Formula; Space group; Functional; Remark; Result
La3TiO; Pm-3m; r2SCAN+rVV10; -; "conventional cell volume 129.0 Å³; number of atoms in the cell 5"
Au4CuGa2; Pbam, no. 55; SevenNet-l3i5 (machine-learned potential); -; conventional cell volume (Z = 2) 240.8 Å³
AlZr3Ti5WO20; P-1, no. 2; r²SCAN; -; "conventional cell volume (Z = 2) 630.0 Å³; volume per atom 10.50 Å³"
Th3CdAs2; Cmcm, no. 63; r2SCAN+rVV10; -; conventional cell volume (Z = 4) 665.5 Å³
full-Heusler ZrNi2Sn; -; PBEsol; -; conventional cell volume (Z = 4) 241.7 Å³
B6As2PSb3; P31m; PBE; -; "conventional cell volume (12 atoms) 189.0 Å³; volume per atom 15.75 Å³"
Al4SeS3H4; P1, no. 1; optB88-vdW; doubtful: the cell isn't fully relaxed; conventional cell volume (12 atoms) 235.3 Å³
FrNaCl2; P4/nmm, no. 129; r2SCAN+rVV10; -; "conventional cell volume 261.6 Å³; number of atoms in the cell 8; volume per atom 32.70 Å³"
NaCrO2; C2/m, no. 12; r²SCAN; -; "conventional cell volume (Z = 2) 80.92 Å³; volume per atom 10.12 Å³"
V2Sn; I4/mmm, no. 139; LDA; -; "conventional cell volume 89.80 Å³; number of atoms in the cell 6"
SnSiS2Se2; P1, no. 1; HSE06+D3; -; "conventional cell volume 135.2 Å³; number of atoms in the cell 6"
CsBaP; P4/nmm; r2SCAN+D4; -; conventional cell volume (Z = 2) 255.1 Å³